Calculated properties

At the DFT (r2SCAN) level, PdIr3Si4 (palladium iridium silicide) (space group Pm) shows a unit cell volume (Z = 1) of 115.0 Å³.
At the HSE12s level, the Y-Ag-Al compound YAgAl (space group Imm2) shows a conventional cell volume of 261.5 Å³, a number of formula units Z of 4 and a volume per atom of 21.79 Å³.